ordered Cd0.25Hg0.25Zn0.5Se (P-42m, tetragonal), [110], [001] shear strain component = +4.5% by MACE-MPA-0 (machine-learned potential) → lowest zone-centre optic mode frequency (negative when imaginary) 29.17 cm-1
SiO2/Zr3Ga interface by r²SCAN (remark: a learned potential made the glass) → effective work function of the metal on the dielectric 3.797 eV, vacuum work function of the separated metal slab 3.458 eV, rigid work of separation 2.225 J m⁻²
Y5Cu2Sb (I4/mcm, tetragonal) by r²SCAN → formation enthalpy -0.49 eV atom⁻¹
BaY2O4 (Pnma, orthorhombic) by r²SCAN → mean CLTE (1000 K) 10.9 10⁻⁶/K, mean CLTE (1300 K) 11.0 10⁻⁶/K
Ti2Co3Si (P63/mmc, hexagonal) by r²SCAN → V/N 12.1 Å³/atom
WP5O15 (P21/m, monoclinic) by r2SCAN+U+rVV10 → shear modulus 20.3 GPa, E-modulus 51.4 GPa, Poisson's ratio σ 0.27, mass per unit volume 3.32 g/cm³, K 34.3 GPa, AU 1.4
LaAu10Ag2 (P-1, triclinic), neutral H interstitial defect, 26-atom supercell by r2SCAN+SOC → density of electronic states g(E) within roughly 0.4 eV on either side of the Fermi level 0.297 states/eV per atom
C26H24Cd2N6O14 (P-1) by r2SCAN+rVV10 → B/G 1.91, longitudinal wave speed cL 3.19 km/s, transverse speed of sound 1.77 km/s, vm 1.97 km/s, TD 269 K, minimum lattice thermal conductivity 0.78 W/(m·K)
A15 Mo3Ge by r²SCAN → shear modulus 127 GPa, E-modulus 327 GPa
NaReCl6 (C2/m, monoclinic) by r2SCAN+rVV10 → magnitude of the Re spin magnetic moment with spin-orbit coupling 1.14 μ_B
Co2RhSi2 (P4/mbm, tetragonal) by r²SCAN → plasma frequency 3.94 eV, square root of the mean-square Fermi velocity 3.26 ×10⁵ m/s, ρ0λ product 11.0 ×10⁻¹⁶ Ω m², min. plasma freq. 3.40 eV, max. plasma freq. 4.83 eV, resistivity scaling figure of merit ρλ for the best axis 7.56 ×10⁻¹⁶ Ω m²
IrIn2 (Fddd, orthorhombic), uniaxial strain ε = -1.5% along [100] by r²SCAN (remark: doubtful: the result may have an error that comes from the set-up or the analysis) → longest In bond length in the first coordination shell 3.155 Å
SrCuBi2 (P4/nmm, tetragonal) by r2SCAN+rVV10 → 4d-projected local density of states at the Fermi level per eV per strontium atom 0.35, 3d-projected local density of states at the Fermi level per eV per copper atom 0.17, 6s-projected local density of states at the Fermi level per eV per bismuth atom 0.016, 6p-projected local density of states at the Fermi level per eV per bismuth atom 0.57
LaMg2GaGe (I4mm, tetragonal) by r²SCAN → unscreened Drude ħω_p 3.75 eV, minimum principal-axis bare plasma energy ħω_p,min 3.33 eV, energy of the lowest plasmon mode 13.14 eV, opaque-surface solar absorptance α_sol 44 %, daylight transmittance of a 10 nm film 26 %, width of the hyperbolic region 0.00 eV
AgBi3S6 (P-1, triclinic) by PET-OMat-S (machine-learned potential) → lowest zone-centre optic mode frequency (negative when imaginary) 29.37 cm-1
La2Ir5Ga4 (Fmmm, orthorhombic) by r²SCAN → L* (CIELAB colour) 77, CIELAB a* 2, b* 0.00, C*ab 2